Simulation summary

HfZr2Se2Te4 (Cm) by rev-vdW-DF2 -> volume of the unit cell 512.3 Å³, number of formula units Z 2
K2CdO2 (Pbcn) by DFT-r2SCAN -> volume of the unit cell (Z = 4) 381.4 Å³
GeSSe (Pmm2, no. 25) by HSE06+D3 -> volume of the unit cell 76.71 Å³, number of formula units Z 1
RbFe(S₂O₃)₂ (C2/m, no. 12) by r2SCAN+U -> volume of the unit cell 425.3 Å³, number of atoms in the cell 24, volume per atom 17.72 Å³
Fe₃CoGa (R3̄m, no. 166) by r2SCAN+rVV10 -> volume of the unit cell (hexagonal axes) 350.7 Å³, number of formula units Z 6
Li2V(CO3)2 (P21/c) by r2SCAN+U -> volume of the unit cell (22 atoms) 225.3 Å³
Y2RuMg (P4/mmm) by DFT-PBEsol -> volume of the unit cell (Z = 1) 93.79 Å³, volume per atom 23.45 Å³
In₄Se₃ (R3̄m, no. 166) by PET-MAD-S 1.6 (machine-learned potential) -> volume of the unit cell (hexagonal axes) 551.0 Å³, number of formula units Z 3
LuAu₅ (F4̄3m, no. 216) by DFT-r2SCAN -> volume of the unit cell (24 atoms) 459.5 Å³
CoNi2PdAl4 (R-3m) by DFT-r2SCAN -> volume of the unit cell (hexagonal axes, 24 atoms) 297.6 Å³, volume per atom 12.40 Å³
K₂PdBr₃Cl (Amm2, no. 38) by revPBE -> volume of the unit cell (Z = 2) 514.8 Å³, volume per atom 36.77 Å³
Pb₂SnGeS₄ (Cm, no. 8) by DFT-r2SCAN -> volume of the unit cell 405.1 Å³, number of formula units Z 2, volume per atom 25.32 Å³